First-principles data

LiMg6GaO8 [Fm-3m] was studied in DFT (r2SCAN), where its total magnetic moment equals 0.00 μB per formula unit.
Within DFT (r2SCAN), MoMn2GeN [P4/mbm] is found to have a total spin moment of 0.00 μB per formula unit.
Within DFT (r2SCAN), Ba5Pd2H3 [C2/m] is found to have a total spin moment per formula unit of 0.00 μB.
Within DFT (r2SCAN), VMoP2 [P-6m2] is found to have a total spin moment per formula unit of 0.00 μB.
Within SCAN+rVV10, Sc3Hf3MnTe2 [P-62m] is found to have a total magnetic moment per formula unit of 2.22 μB.
Within DFT-PBE, Cu2Mn2AsSb [P4mm] (remark: not the ground state) is found to have a total magnetic moment per formula unit of 7.21 μB.
Ta2CN2H2 [R-3m] was studied in r²SCAN+D4, where its magnetic moment per formula unit equals 0.00 μB.
Within DFT (r2SCAN), Au2InGa2 [P63/mmc] is found to have a total magnetic moment of 0.00 μB per formula unit.
Within r²SCAN+U+rVV10, Ca2NiO3Cl [P4/nmm] (remark: the magnetic order is undecided) is found to have a magnetic moment of 1.00 μB/formula unit.
Within DFT (r2SCAN), RePt [P-3m1] is found to have a net moment per formula unit of 0.00 μB.
Within hybrid DFT (HSE06), Cs2GeTe3 [C2/m] is found to have a net magnetic moment of 0.00 μB per formula unit.
Within DFT (r2SCAN), FrAmNb2O7 [Pmc21] is found to have a magnetic moment per formula unit of 6.00 μB.
Within optB86b-vdW, NaZnP [P4/nmm] is found to have a magnetic moment of 0.00 μB/formula unit.
Ti4GaC2 [Cmcm] was studied in r²SCAN+rVV10, where its net moment per formula unit equals 0.00 μB.
LiOH (anhydrous lithium hydroxide) [P4/nmm] was studied in SCAN, where its magnetic moment equals 0.00 μB per formula unit.
RePtS3Se [P3m1] was studied in r²SCAN+rVV10 (remark: another spin order may be lower), where its net moment per formula unit equals 0.91 μB.
Ni12MgSi3 [P4/mmm] was studied in hybrid DFT (HSE06) (remark: another spin order may be lower), where its total spin moment per formula unit equals 6.17 μB.
FePtCu [Imm2] was studied in LDA (VWN), where its total magnetic moment per formula unit equals 3.22 μB.
GdBiS3 [Pnma] was studied in r²SCAN+rVV10 (remark: the magnetic order is undecided), where its total spin moment equals 0.00 μB per formula unit.
CoSeI [Pmmn] was studied in r²SCAN+rVV10 (remark: the magnetic order is undecided), where its magnetic moment per formula unit equals 0.1 μB.
Ra2TiTcO6 [Amm2] was studied in r²SCAN+U, where its total spin moment equals 0.00 μB per formula unit.
K4Sb2S7 [Fmm2] was studied in r²SCAN+rVV10, where its magnetic moment per formula unit equals 0.00 μB.
Co6PdPt [Fm-3m] was studied in DFT (r2SCAN), where its magnetic moment per formula unit equals 12.65 μB.
Within HSE06+D3, BaSe2 (barium diselenide) [P63/mmc] is found to have a net moment of 0.00 μB/formula unit.
SiCO4 [I-4m2] was studied in r²SCAN+rVV10, where its magnetic moment equals 0.00 μB/formula unit.
Eu2AuIn3 [Cmcm] was studied in PBE+U, where its magnetic moment equals 0.00 μB/formula unit.
RbCrCl3 [P21/c] was studied in r²SCAN+U+rVV10, where its net moment per formula unit equals 0.00 μB.
Within DFT (r2SCAN), BaLaAl4 [P-3m1] is found to have a magnetic moment per formula unit of 0.00 μB.
Os3Ge7 [Im-3m] was studied in DFT-PBE, where its net moment per formula unit equals 0.00 μB.
Within PBE+U, Gd2Re3Al2B4 [C2/c] is found to have a total magnetic moment of 0.00 μB/formula unit.
Within r²SCANh, AgHg2InTe4 [I-42m] is found to have a total spin moment of 0.00 μB/formula unit.
Within r²SCAN+U, Fe2Sc3Al3O12 [Ia-3d] is found to have a net magnetic moment of 0.00 μB/formula unit.